First-principles data

Task: estimate the LAK result for MgZnTe2 [P-4m2] (-3% biaxial strain in the (001) plane).
Answer: total energy per atom referenced to zero strain 11.86 meV atom⁻¹ and average in-plane stress (σxx + σyy)/2 (tensile > 0) -1.890 GPa

Q: What does modified Tersoff (force field) give for hexagonal diamond silicon (under biaxial strain of -1.5% in the (10-10) plane)?
A: The total energy per atom referenced to zero strain is 6.466 meV atom⁻¹ and the average in-plane stress (σxx + σyy)/2 (tensile > 0) is -3.517 GPa.

Task: estimate the DFT (PBE) result for MgMoN2 [#194] (under biaxial strain of -1% in the (0001) plane).
Answer: total energy per atom referenced to zero strain 4.098 meV atom⁻¹ and average in-plane stress (σxx + σyy)/2 (tensile > 0) -6.803 GPa

Q: What does PET-OMat-S (machine-learned potential) give for NaCl-type calcium selenide (under biaxial strain of +1% in the (001) plane)?
A: The total energy per atom referenced to zero strain is 1.817 meV atom⁻¹ and the average in-plane stress (σxx + σyy)/2 (tensile > 0) is 1.080 GPa.

Q: What does vdW-DF-C09 give for NaPF6 [Fm-3m] (+4.5% biaxial strain in the (001) plane)?
A: The total energy per atom referenced to zero strain is 13.90 meV atom⁻¹ and the average in-plane stress (σxx + σyy)/2 (tensile > 0) is 2.940 GPa.

Q: What does DFT (LDA) give for rock-salt LaN [Fm-3m] (+2.4% uniaxial strain along [001])?
A: The total energy per atom referenced to zero strain is 5.507 meV atom⁻¹ and the longitudinal stress in uniaxial tension (+) or compression (−) is 4.265 GPa.

Task: estimate the MACE-MPA-0 (machine-learned potential) result for TiSiC2 [#160] (under biaxial strain of -0.75% in the (0001) plane).
Answer: total energy per atom referenced to zero strain 1.590 meV atom⁻¹ and average in-plane stress (σxx + σyy)/2 (tensile > 0) -2.921 GPa

Task: estimate the WC result for ordered Ta0.5Nb0.5P [#44] (+3% equibiaxial strain in (100), other strain components zero).
Answer: total energy per atom referenced to zero strain 37.71 meV atom⁻¹ and average in-plane stress (σxx + σyy)/2 (tensile > 0) 12.10 GPa

Q: What does MACE-MPA-0 (machine-learned potential) give for rhombohedral Al4C3 [R-3m] (+1% biaxial strain in the (0001) plane)?
A: The total energy per atom referenced to zero strain is 2.730 meV atom⁻¹ and the average in-plane stress (σxx + σyy)/2 (tensile > 0) is 3.652 GPa.

Task: estimate the r2SCAN+rVV10 result for B2NAs [P-4m2] (+2% biaxial strain in the (001) plane, other dimensions held).
Answer: total energy per atom referenced to zero strain 11.07 meV atom⁻¹ and average in-plane stress (σxx + σyy)/2 (tensile > 0) 9.210 GPa

Task: estimate the r2SCAN+D3(BJ) result for MgGeN2 [P3m1] (+1.5% biaxial strain in the (0001) plane).
Answer: total energy per atom referenced to zero strain 5.580 meV atom⁻¹ and average in-plane stress (σxx + σyy)/2 (tensile > 0) 4.949 GPa

Q: What does DFT (LDA) give for 2H-WSe2 [P63/mmc] (-3.6% uniaxial strain along [0001])?
A: The total energy per atom referenced to zero strain is 5.885 meV atom⁻¹ and the longitudinal stress in uniaxial tension (+) or compression (−) is -2.777 GPa.